Density: theory against experiment

AuCl3 (P21/c). Calculations give 4.857 g/cm³ with r²SCAN+D3(BJ), 4.91 g/cm³ with r²SCAN+rVV10 and 4.75 g/cm³ with r²SCAN+D4. In the lab it is 4.7 g/cm³ (monoclinic, 298 K) and 4.67 g/cm³.

SrPd5 (P6/mmm). Calculations give 9.762 g/cm³ with DFT-LDA, 9.24 g/cm³ with r2SCAN meta-GGA and 9.489 g/cm³ with DFT (PBEsol). Measurements give 9.266 g/cm³ (Cu5Ca type).

BaCeSn2S6 (Pmc21). Calculations give 4.78 g/cm³ with r2SCAN meta-GGA. In the lab it is 4.899 g/cm³ (orthorhombic, calculated from X-ray cell).

Li2TeO4 (P4122). Calculations give 4.5 g/cm³ with HSE06 hybrid DFT, 4.51 g/cm³ with r2SCAN meta-GGA and 4.47 g/cm³ with DFT (PBEsol). In the lab it is 4.48 g/cm³ (tetragonal, distorted inverse spinel, measured density).

phosphosiderite (FePO4·2H2O). Calculations give 2.73 g/cm³ with r²SCAN+U. Measurements give 2.74 g/cm³ (phosphosiderite).

gamma-Na2UF6. Calculations give 5.3 g/cm³ with r²SCAN+U, 5.31 g/cm³ with r2SCAN meta-GGA and 5.264 g/cm³ with DFT (PBEsol). Measurements give 5.06 g/cm³ (γ, orthorhombic, X-ray diffraction).

Rb2AgI3 (Pnma). Calculations give 4.46 g/cm³ with HSEsol and 4.47 g/cm³ with r²SCAN+rVV10. Measurements give 4.23 g/cm³ (K2AgI3 type, single crystal, measured density).

YI3 (R-3). Calculations give 4.733 g/cm³ with PBE+D3(BJ), 4.48 g/cm³ with r²SCAN+D4 and 4.62 g/cm³ with r²SCAN+rVV10. Measurements give 4.62 g/cm³ (trigonal).

rhombohedral MoS2. Calculations give 4.964 g/cm³ with rev-vdW-DF2, 4.965 g/cm³ with r²SCAN+D3(BJ) and 4.91 g/cm³ with r²SCAN+rVV10. Experiment gives 5.0098 g/cm³ (3R, single crystal).

tetragonal ADA (NH6AsO4). Calculations give 2.36 g/cm³ with r2SCAN meta-GGA and 2.27 g/cm³ with HSE06 hybrid DFT. In the lab it is 2.311 g/cm³ (298 K) and 2.31 g/cm³ (single crystal).

phase II PCl5. Calculations give 2.23 g/cm³ with HSE06+D3, 2.19 g/cm³ with r²SCAN+D4 and 2.25 g/cm³ with r²SCAN+rVV10. Measurements give 2.12 g/cm³ (tetragonal, X-ray density, X-ray diffraction), 2.11 g/cm³ (tetragonal), 2.1 g/cm³ (tetragonal) and 2.119 g/cm³ (293 K).

Bi5Cu4S10 (C2/m). Calculations give 6.73 g/cm³ with DFT (PBEsol), 6.43 g/cm³ with r2SCAN meta-GGA and 6.3 g/cm³ with DFT (PBE). Experiment gives 6.39 g/cm³ (single crystal, X-ray density, X-ray diffraction).